| compound | space group | method | remark | total magnetic moment [μB per formula unit] |
|---|---|---|---|---|
| tetragonal Cu2BaO3 | I41/amd | hybrid DFT (HSE06) | - | 0.00 |
| tetragonal Ga5Co4Rh | P4/mmm | DFT (PBEsol) | other calculations of this phase find no net moment | 0.51 |
| orthorhombic GaMg2AgTe4 | Pmn21 | DFT (r2SCAN) | - | 0.00 |
| orthorhombic Ti3ZrN4 | Cmmm | DFT (r2SCAN) | - | 0.00 |
| orthorhombic InScS3 | Cmc21 | DFT (r2SCAN) | - | 0.00 |
| triclinic Ni9Ti10Sb10 | P1 | DFT (r2SCAN) | - | 0.00 |
| Ti5Fe2Ru8Sn2Si3 | Cm | r²SCAN+rVV10 | - | 0.00 |
| triclinic V3SnPb2CaTlO12 | P-1 | hybrid DFT (HSE06) | - | 0.00 |